Formula & Space group & Theory & Remark & Result \\
\hline
RbLaZr$_{2}$S$_{6}$ & P4/mmm, tetragonal & GGA-PBEsol & - & conventional cell volume 241.0 Å³; number of atoms in the cell 10; volume per atom 24.10 Å³ \\
HfCo3C2 & P6/mmm & MACE-MPA-0 (machine-learned potential) & - & conventional cell volume (Z = 1) 56.76 Å³; volume per atom 9.460 Å³ \\
CaAgIn$_{5}$ & P4/mmm, tetragonal & GGA-PBEsol & - & conventional cell volume 170.5 Å³; number of formula units Z 1 \\
Mn$_{4}$FeRu$_{3}$Ni$_{4}$Ga$_{4}$ & P$\bar{4}$3m, cubic & GGA-PBEsol & - & conventional cell volume (16 atoms) 195.2 Å³ \\
Cd$_{2}$HgZnS$_{4}$ & P3m1, trigonal & SevenNet-0 (machine-learned potential) & - & conventional cell volume 199.3 Å³; number of formula units Z 1; volume per atom 24.92 Å³ \\
MgGaAlS$_{3}$Se & Cm, monoclinic & r2SCAN meta-GGA & - & conventional cell volume (Z = 4) 641.1 Å³ \\
L12 Fe$_{3}$Ni & - & GGA-PBE & - & conventional cell volume 46.44 Å³; number of formula units Z 1 \\
MnFeTe$_{2}$ & P$\bar{4}$m2, tetragonal & BEEF-vdW & - & conventional cell volume (Z = 1) 92.15 Å³; volume per atom 23.04 Å³ \\
NbIr & P4/mmm, tetragonal & PBE0 & - & conventional cell volume (2 atoms) 31.28 Å³ \\
Hf2GaN & P63/mmc & GGA-PBEsol & - & conventional cell volume 121.0 Å³; number of formula units Z 2; volume per atom 15.12 Å³ \\
SiAsTe$_{3}$ & R$\bar{3}$, rhombohedral & HSE06 hybrid DFT & - & conventional cell volume (hexagonal axes, 30 atoms) 1055 Å³; volume per atom 35.16 Å³ \\
TaSiCSn & Pmn21 & MACE-MPA-0 (machine-learned potential) & doubtful: it relaxed to a cell whose proportions differ from the given one's by over 8% & conventional cell volume 125.3 Å³; number of atoms in the cell 8 \\
SrCaZn4Bi4 & C2/m & r2SCAN meta-GGA & - & conventional cell volume (20 atoms) 566.9 Å³ \\
UPdAl & P-62m & SevenNet-0 (machine-learned potential) & - & conventional cell volume (9 atoms) 175.9 Å³ \\
HgZn7S8 & Pm & SevenNet-l3i5 (machine-learned potential) & - & conventional cell volume 336.7 Å³; number of formula units Z 1 \\
Zn$_{4}$GaAl$_{3}$ & R$\bar{3}$m, rhombohedral & r2SCAN meta-GGA & - & conventional cell volume (hexagonal axes) 367.9 Å³; number of formula units Z 3 \\
LaLuAl$_{2}$O$_{6}$ & P4/mmm, tetragonal & SevenNet-l3i5 (machine-learned potential) & - & conventional cell volume (10 atoms) 105.2 Å³ \\
PbMnF$_{6}$ & R$\bar{3}$, rhombohedral & GGA-PBEsol & - & conventional cell volume (hexagonal axes, 24 atoms) 366.7 Å³ \\
half-Heusler MgCuSb & - & PET-MAD-S 1.6 (machine-learned potential) & - & conventional cell volume 236.1 Å³; number of formula units Z 4 \\
SbS$_{2}$ & C2/m, monoclinic & SCAN+rVV10 & - & conventional cell volume (Z = 4) 278.9 Å³ \\
bcc Ba & - & SevenNet-0 (machine-learned potential) & - & conventional cell volume (2 atoms) 119.0 Å³ \\
Ti$_{7}$WN$_{8}$ & Fm$\bar{3}$m, cubic & r²SCAN+rVV10 & - & conventional cell volume (Z = 4) 607.4 Å³; volume per atom 9.490 Å³ \\
Zr$_{2}$Ir & I4/mcm, tetragonal & GGA-PBEsol & - & conventional cell volume 235.9 Å³; number of atoms in the cell 12 \\
NaGeI$_{3}$ & R3m, rhombohedral & PET-OMat-S (machine-learned potential) & - & conventional cell volume (hexagonal axes) 713.4 Å³; number of formula units Z 3 \\
Rb$_{2}$Mn$_{7}$Se$_{8}$ & C2, monoclinic & r²SCAN+rVV10 & - & conventional cell volume 973.8 Å³; number of formula units Z 2; volume per atom 28.64 Å³ \\
Sc$_{2}$S$_{3}$ & C2/c, monoclinic & DFT-LDA & - & conventional cell volume (Z = 4) 395.6 Å³ \\
YCo$_{2}$Al$_{9}$ & P6/mmm, hexagonal & r2SCAN meta-GGA & - & conventional cell volume 200.3 Å³; number of formula units Z 1 \\
NaLiNbS$_{2}$ & P3m1, trigonal & PBE+D3(BJ) & - & conventional cell volume 92.65 Å³; number of formula units Z 1 \\
BaH2TeO2F4 & Pmn21 & SevenNet-0 (machine-learned potential) & - & conventional cell volume (Z = 2) 282.4 Å³ \\
BiO$_{2}$ & P4$_{2}$/mnm, tetragonal & MACE-MPA-0 (machine-learned potential) & - & conventional cell volume 95.38 Å³; number of atoms in the cell 6 \\
CdMn6O8 & Fm-3m & r2SCAN meta-GGA & - & conventional cell volume (60 atoms) 655.8 Å³ \\
half-Heusler TiPtGe & F$\bar{4}$3m, cubic & GGA-PBE & - & conventional cell volume 215.8 Å³; number of formula units Z 4 \\